First-principles data

r2SCAN shifted to the HSE06 gap + spin-orbit coupling run on Fr4PtS (P4/mmm) finished: calculated blueshift of the absorption onset from the bandgap = 0.46 eV, direct absorption edge (α = 10 μm⁻¹) = 2.76 eV, absorption coefficient at 589 nm from direct transitions = 1.7 per μm, photovoltaic efficiency limit of a 0.5 μm film from direct optical transitions = 18.5 %
r2SCAN+U shifted to the HSE06 gap run on CsCoRe2O8 (C2/m) finished: calculated blueshift of the absorption onset from the bandgap = 0.02 eV, direct absorption edge (α = 10 μm⁻¹) = 1.11 eV, absorption coefficient at 589 nm from direct transitions = 3.2 per μm, photovoltaic efficiency limit of a 0.5 μm film from direct optical transitions = 20.9 %
r2SCAN shifted to the HSE06 gap run on SrCuCrSe3 (P2_1/m) finished: calculated blueshift of the absorption onset from the bandgap = 0.13 eV, direct absorption edge (α = 10 μm⁻¹) = 2.11 eV, absorption coefficient at 589 nm from direct transitions = 9.9 per μm, photovoltaic efficiency limit of a 0.5 μm film from direct optical transitions = 26.2 %
r2SCAN+rVV10 shifted to the HSE06 gap run on LiOsCl6 (C2/m) finished: calculated blueshift of the absorption onset from the bandgap = 0.18 eV, direct absorption edge (α = 10 μm⁻¹) = 2.24 eV, absorption coefficient at 589 nm from direct transitions = 2.6 per μm, photovoltaic efficiency limit of a 0.5 μm film from direct optical transitions = 22.1 %
r2SCAN shifted to the HSE06 gap run on KNaCmF6 (P-3) finished: calculated blueshift of the absorption onset from the bandgap = 0.12 eV, direct absorption edge (α = 10 μm⁻¹) = 2.25 eV, absorption coefficient at 589 nm from direct transitions = 0.00 per μm, photovoltaic efficiency limit of a 0.5 μm film from direct optical transitions = 16.7 %
r2SCAN+U shifted to the HSE06 gap run on Mn2O3F (Imma) finished: calculated blueshift of the absorption onset from the bandgap = 0.42 eV, direct absorption edge (α = 10 μm⁻¹) = 2.17 eV, absorption coefficient at 589 nm from direct transitions = 2.9 per μm, photovoltaic efficiency limit of a 0.5 μm film from direct optical transitions = 19.5 %
r2SCAN+rVV10 shifted to the HSE06 gap run on Ba3MnS5 (I4/mcm) finished: calculated blueshift of the absorption onset from the bandgap = 0.08 eV, direct absorption edge (α = 10 μm⁻¹) = 1.28 eV, absorption coefficient at 589 nm from direct transitions = 15 per μm, photovoltaic efficiency limit of a 0.5 μm film from direct optical transitions = 28.1 %
r2SCAN shifted to the HSE06 gap run on BiGaRuO6 (P4_2nm) finished: calculated blueshift of the absorption onset from the bandgap = 0.02 eV, direct absorption edge (α = 10 μm⁻¹) = 1.47 eV, absorption coefficient at 589 nm from direct transitions = 19 per μm, photovoltaic efficiency limit of a 0.5 μm film from direct optical transitions = 31.8 %
r2SCAN+rVV10 shifted to the HSE06 gap run on Na2LaNdSe4 (P2/m) (remark: 4f levels left out) finished: calculated blueshift of the absorption onset from the bandgap = 0.60 eV, direct absorption edge (α = 10 μm⁻¹) = 3.33 eV, absorption coefficient at 589 nm from direct transitions = 0.00 per μm, photovoltaic efficiency limit of a 0.5 μm film from direct optical transitions = 2.7 %
r2SCAN shifted to the HSE06 gap run on GdP5 (P2_1/m) finished: calculated blueshift of the absorption onset from the bandgap = 0.74 eV, direct absorption edge (α = 10 μm⁻¹) = 2.23 eV, absorption coefficient at 589 nm from direct transitions = 8.2 per μm, photovoltaic efficiency limit of a 0.5 μm film from direct optical transitions = 10.6 %
r2SCAN shifted to the HSE06 gap run on BaRu2O6 (Pbam) finished: calculated blueshift of the absorption onset from the bandgap = 0.28 eV, direct absorption edge (α = 10 μm⁻¹) = 2.45 eV, absorption coefficient at 589 nm from direct transitions = 1.2 per μm, photovoltaic efficiency limit of a 0.5 μm film from direct optical transitions = 19.9 %
r2SCAN shifted to the HSE06 gap run on PtRuO4 (P2_1/c) finished: calculated blueshift of the absorption onset from the bandgap = 0.25 eV, direct absorption edge (α = 10 μm⁻¹) = 2.10 eV, absorption coefficient at 589 nm from direct transitions = 10 per μm, photovoltaic efficiency limit of a 0.5 μm film from direct optical transitions = 21.7 %
r2SCAN+U shifted to the HSE06 gap run on NaMn2AsO6 (R3) finished: calculated blueshift of the absorption onset from the bandgap = 0.12 eV, direct absorption edge (α = 10 μm⁻¹) = 2.32 eV, absorption coefficient at 589 nm from direct transitions = 0.00 per μm, photovoltaic efficiency limit of a 0.5 μm film from direct optical transitions = 15.6 %
r2SCAN shifted to the HSE06 gap run on BaCeNiS3 (Cmcm) finished: calculated blueshift of the absorption onset from the bandgap = 0.23 eV, direct absorption edge (α = 10 μm⁻¹) = 1.26 eV, absorption coefficient at 589 nm from direct transitions = 24 per μm, photovoltaic efficiency limit of a 0.5 μm film from direct optical transitions = 23.8 %
r2SCAN+rVV10 shifted to the HSE06 gap run on CsGaTe2 (C2/c) finished: calculated blueshift of the absorption onset from the bandgap = 0.18 eV, direct absorption edge (α = 10 μm⁻¹) = 2.91 eV, absorption coefficient at 589 nm from direct transitions = 0.00 per μm, photovoltaic efficiency limit of a 0.5 μm film from direct optical transitions = 12.2 %
r2SCAN shifted to the HSE06 gap run on Tl3Cd2SbO6 (C2/m) finished: calculated blueshift of the absorption onset from the bandgap = 0.78 eV, direct absorption edge (α = 10 μm⁻¹) = 2.77 eV, absorption coefficient at 589 nm from direct transitions = 0.39 per μm, photovoltaic efficiency limit of a 0.5 μm film from direct optical transitions = 12.3 %
r2SCAN+U+rVV10 shifted to the HSE06 gap run on Li2CaMoCl8 (P-1) finished: calculated blueshift of the absorption onset from the bandgap = 0.00 eV, absorption coefficient at 589 nm from direct transitions = 3.6 per μm, photovoltaic efficiency limit of a 0.5 μm film from direct optical transitions = 25.4 %
r2SCAN+rVV10 shifted to the HSE06 gap run on AlNbBr8 (Cmcm) finished: calculated blueshift of the absorption onset from the bandgap = 0.21 eV, direct absorption edge (α = 10 μm⁻¹) = 2.93 eV, absorption coefficient at 589 nm from direct transitions = 0.00 per μm, photovoltaic efficiency limit of a 0.5 μm film from direct optical transitions = 10.0 %
r2SCAN+rVV10 shifted to the HSE06 gap run on Cu2MgSnTe4 (I-42m) finished: calculated blueshift of the absorption onset from the bandgap = 0.03 eV, direct absorption edge (α = 10 μm⁻¹) = 1.58 eV, absorption coefficient at 589 nm from direct transitions = 25 per μm, photovoltaic efficiency limit of a 0.5 μm film from direct optical transitions = 29.4 %
r2SCAN shifted to the HSE06 gap + spin-orbit coupling run on RbBiSe2 (R-3m) finished: calculated blueshift of the absorption onset from the bandgap = 0.39 eV, direct absorption edge (α = 10 μm⁻¹) = 1.83 eV, absorption coefficient at 589 nm from direct transitions = 19 per μm, photovoltaic efficiency limit of a 0.5 μm film from direct optical transitions = 21.3 %
r2SCAN shifted to the HSE06 gap run on LaAuS2 (Pbcm) finished: calculated blueshift of the absorption onset from the bandgap = 0.25 eV, direct absorption edge (α = 10 μm⁻¹) = 2.99 eV, absorption coefficient at 589 nm from direct transitions = 0.00 per μm, photovoltaic efficiency limit of a 0.5 μm film from direct optical transitions = 13.9 %
r2SCAN+rVV10 shifted to the HSE06 gap run on ordered MoSe1.5S0.5 (P-6m2) finished: calculated blueshift of the absorption onset from the bandgap = 0.98 eV, direct absorption edge (α = 10 μm⁻¹) = 1.97 eV, absorption coefficient at 589 nm from direct transitions = 13 per μm, photovoltaic efficiency limit of a 0.5 μm film from direct optical transitions = 9.1 %
r2SCAN+U shifted to the HSE06 gap run on Sr2CoPdO6 (P-1) finished: calculated blueshift of the absorption onset from the bandgap = 0.07 eV, direct absorption edge (α = 10 μm⁻¹) = 0.86 eV, absorption coefficient at 589 nm from direct transitions = 12 per μm, photovoltaic efficiency limit of a 0.5 μm film from direct optical transitions = 24.2 %
r2SCAN+rVV10 shifted to the HSE06 gap run on InS (R3m) finished: calculated blueshift of the absorption onset from the bandgap = 0.08 eV, direct absorption edge (α = 10 μm⁻¹) = 3.46 eV, absorption coefficient at 589 nm from direct transitions = 2.1 per μm, photovoltaic efficiency limit of a 0.5 μm film from direct optical transitions = 24.9 %
r2SCAN shifted to the HSE06 gap run on LiCa7Ge3H3 (Pnma) finished: calculated blueshift of the absorption onset from the bandgap = 0.18 eV, direct absorption edge (α = 10 μm⁻¹) = 1.71 eV, absorption coefficient at 589 nm from direct transitions = 29 per μm, photovoltaic efficiency limit of a 0.5 μm film from direct optical transitions = 28.4 %
r2SCAN+U shifted to the HSE06 gap run on Na3NiGa2O6 (C2/m) finished: calculated blueshift of the absorption onset from the bandgap = 0.06 eV, direct absorption edge (α = 10 μm⁻¹) = 3.32 eV, absorption coefficient at 589 nm from direct transitions = 0.00 per μm, photovoltaic efficiency limit of a 0.5 μm film from direct optical transitions = 5.3 %
r2SCAN+rVV10 shifted to the HSE06 gap run on K2SrCdSb2 (Pmc2_1) finished: calculated blueshift of the absorption onset from the bandgap = 0.12 eV, direct absorption edge (α = 10 μm⁻¹) = 2.12 eV, absorption coefficient at 589 nm from direct transitions = 9.7 per μm, photovoltaic efficiency limit of a 0.5 μm film from direct optical transitions = 26.0 %
r2SCAN+rVV10 shifted to the HSE06 gap run on ordered Cs0.5Rb0.5PbSb (P3m1) finished: calculated blueshift of the absorption onset from the bandgap = 0.15 eV, direct absorption edge (α = 10 μm⁻¹) = 1.50 eV, absorption coefficient at 589 nm from direct transitions = 30 per μm, photovoltaic efficiency limit of a 0.5 μm film from direct optical transitions = 19.4 %
r2SCAN shifted to the HSE06 gap run on KNaIrF6 (P312) finished: calculated blueshift of the absorption onset from the bandgap = 0.11 eV, direct absorption edge (α = 10 μm⁻¹) = 5.87 eV, absorption coefficient at 589 nm from direct transitions = 0.00 per μm, photovoltaic efficiency limit of a 0.5 μm film from direct optical transitions = 3.5 %
r2SCAN shifted to the HSE06 gap run on Sr3UN4 (P2/c) finished: calculated blueshift of the absorption onset from the bandgap = 0.19 eV, direct absorption edge (α = 10 μm⁻¹) = 3.17 eV, absorption coefficient at 589 nm from direct transitions = 0.00 per μm, photovoltaic efficiency limit of a 0.5 μm film from direct optical transitions = 7.0 %
r2SCAN+rVV10 shifted to the HSE06 gap run on CuGa5Te8 (C2) finished: calculated blueshift of the absorption onset from the bandgap = 0.71 eV, direct absorption edge (α = 10 μm⁻¹) = 2.11 eV, absorption coefficient at 589 nm from direct transitions = 9.5 per μm, photovoltaic efficiency limit of a 0.5 μm film from direct optical transitions = 17.4 %
r2SCAN+U shifted to the HSE06 gap run on CeAl2PuO6 (C2) finished: calculated blueshift of the absorption onset from the bandgap = 0.04 eV, direct absorption edge (α = 10 μm⁻¹) = 2.99 eV, absorption coefficient at 589 nm from direct transitions = 0.00 per μm, photovoltaic efficiency limit of a 0.5 μm film from direct optical transitions = 9.0 %